{"formula": "SrAgGa2", "sg": "Cmcm, No. 63", "xc": "r²SCAN", "interband imaginary permittivity ε″ at 3 eV": 10, "interband imaginary permittivity ε″ at 5 eV": 4.9}
{"formula": "K4Np3PuSe8", "sg": "R-3m, No. 166", "xc": "r2SCAN+rVV10", "E above hull [meV/atom]": 0.0, "cohesive energy E_c [eV/atom]": 4.56, "D_calc [g/cm3]": 5.99}
{"formula": "amorphous Hf45Al26Zr22Ti7 oxide", "xc": "r2SCAN+rVV10", "remark": "a learned potential made the glass", "electronic dielectric constant ε_el": 4.22, "zero-frequency dielectric constant": 19.4}
{"formula": "Y2ScN2", "sg": "Cm, No. 8", "xc": "HSE06", "ΔH_f [eV/atom]": -1.5}
{"formula": "junction between Zn0.625Mg0.375O and Zn0.8125Mg0.1875O on a (0001) ZnO substrate", "xc": "HSE06 with spin–orbit coupling", "remark": "this method failed a lab check: barrier for holes", "valence band offset E_v(first layer) − E_v(second layer) [eV]": -0.192}
{"formula": "LaAt4", "sg": "P-1, No. 2", "xc": "r2SCAN+rVV10", "nearest-neighbour At–At distance [Å]": 3.05, "La–At nearest-neighbor distance [Å]": 3.23}
{"formula": "SrSi7N10", "sg": "Pc", "xc": "r²SCAN", "Si–N nearest-neighbor distance [Å]": 1.66, "Sr–N nearest-neighbor distance [Å]": 2.65}
{"formula": "chalcopyrite CuBS2(103) on rhombohedral CaCO3(0001)", "xc": "r2SCAN+rVV10", "work of separation W_sep [J m⁻²]": 0.82, "shortest interatomic distance across the interface [Å]": 1.45, "dipole-induced potential shift at the interface [eV]": 1.77}
{"formula": "CuPt-ordered InGaP2", "sg": "R3m", "case": "Cr on Ga's site", "xc": "r2SCAN with HSE06 band edges", "ZPL position for hole capture by a center of charge -1 [eV]": 0.87, "Franck-Condon shift d_FC for capture of a hole by a center of charge -1 [eV]": 0.12, "mean energy of the phonons coupled to hole capture by a centre of charge -1 [meV]": 28, "lower limit of the Huang-Rhys parameter for hole capture at q = -1": 4.2, "crossing-point barrier for nonradiative multiphonon hole capture by the center in charge state -1 [eV]": 1.19, "photoluminescence peak energy for radiative recombination of a valence-band hole with the defect in charge state -1 [eV]": 0.75}
{"formula": "Ti2CrNiIr2Al2", "sg": "P-4m2, No. 115", "xc": "r²SCAN", "ρλ product along the least favorable axis [×10⁻¹⁶ Ω m²]": 21.5, "degree of transport spin polarisation [%]": 8}
{"formula": "Na3La2HoSe6", "sg": "C2/m, No. 12", "xc": "r2SCAN+rVV10 shifted to the HSE06 gap", "RI (λ = 589 nm, ⊥ ab plane)": 2.40, "n_a(589 nm)": 2.57, "index of refraction along b at a wavelength of 589 nm": 2.57}
{"formula": "C9H15CoNO7P2", "sg": "Cc, No. 9", "xc": "r2SCAN+rVV10", "⟨q_Bader⟩(N) [e]": -1.05, "⟨q_Bader⟩(H) [e]": 0.22, "⟨q_Bader⟩(Co) [e]": 1.44, "⟨q_Bader⟩(C) [e]": -0.07, "⟨q_Bader⟩(P) [e]": 3.65, "⟨q_Bader⟩(O) [e]": -1.47}